Calculated properties

1. tetragonal Ag3La2Sc (P4/mmm, #123): PET-OMat-S (machine-learned potential) average volume per atom 25.3 Å3/atom
2. rhombohedral C3Ta4 (R3m, #160): PBEsol + spin-orbit coupling plasma energy ħω_p 2.0 eV, r.m.s. band velocity at the Fermi level 0.30 ×10⁶ m/s, logarithmic moment ωln of the Eliashberg function 24 meV, Allen–Dynes root-mean-square phonon frequency ω2 43 meV, λ⟨ω²⟩ 430 meV², phonon energy at which the cumulative electron-phonon coupling λ(ω) reaches half its total 19 meV
3. BaZr0.5Nb0.5O3 (Pm-3m, #221), random alloy: r2SCAN meta-GGA mean magnitude of ms(Nb) inside atomic spheres 0.17 μB
4. tetragonal La3Si8Y (P-4m2, #115): r2SCAN meta-GGA E_f -0.66 eV atom⁻¹
5. tetragonal Pt4Si3SnSr2 (P-4m2, #115): r2SCAN meta-GGA occupation n_3p per Si atom 3.0, normalized first moment of the occupied Si 3p projected density of states about EF -3.82 eV
6. monoclinic Bi4Rh (C2/m, #12), neutral bismuth-site vacancy (V_Bi), 30-atom host supercell: r2SCAN meta-GGA average DOS within approximately ±0.4 eV of the Fermi level 0.508 states/eV per atom
7. (110)-oriented cubic F3Mg3N surface (Pm-3m, #221), terminated by a half layer of Mg2F2 over MgNF, from the bulk band edges: HSE06 hybrid DFT surface electron affinity -0.99 eV
8. hexagonal Fe3RhSc2 (P63/mmc, #194): r2SCAN + spin-orbit coupling mL(Sc) with spins along the c direction -0.006 μB, mL(Sc) with spins along the a direction -0.004 μB
9. wurtzite-derived N3PZn2, (010)-plane biaxial strain: -2%: DFT (PBEsol) static k value 10.5
10. Ge (100) (Fd-3m) on a NaInS2 (10-14) (R-3m) substrate: r2SCAN+rVV10 with HSE06 band edges valence band offset (film relative to the substrate) 2.46 eV, conduction band offset (film relative to the substrate) 0.324 eV
11. hexagonal CHfTeZr (P-6m2, #187): r2SCAN meta-GGA occupation n_5d per Hf atom 3.0, occupation n_4d per Zr atom 3.0, occupation n_2p per C atom 3.3, normalized first moment of the occupied C 2p projected density of states about EF -3.63 eV, occupation n_5s per Te atom 1.6, normalized first moment of the occupied Te 5s projected density of states about EF -12.65 eV
12. monoclinic CoFeSn2 (P2/m, #10): r2SCAN meta-GGA modulus of elasticity in shear 58 GPa, Young's modulus of elasticity 147 GPa
13. cubic Ga4Ni (Im-3m, #229): r2SCAN meta-GGA shortest Ni–Ga bond length 2.39 Å
14. triclinic CrN3Sr2 (P-1, #2), for T = 300 K: r2SCAN meta-GGA median mean free path Λ of thermal energy carriers 39 nm, median group velocity of heat-carrying phonons 3.0 km/s, median relaxation time of heat-carrying phonons 10 ps
15. NaSr3RuO6 (R-3c): r2SCAN meta-GGA Vzz(O) 6.27 ×10²¹ V/m², EFG asymmetry parameter η at the O site 0.13, O quadrupolar coupling constant CQ (absolute value) 3.88 MHz, highest O NQR frequency 1.16 MHz
16. monoclinic Al3O6Y (C2/c, #15), for T = 300 K: r2SCAN meta-GGA lattice thermal conductivity κL of an individual 100 nm crystallite along the a axis 4.9 W/m-K, single-grain lattice thermal conductivity κl (b axis, 100 nm grain) 4.9 W/m-K, c-axis lattice thermal conductivity of a single 100 nm grain 7.1 W/m-K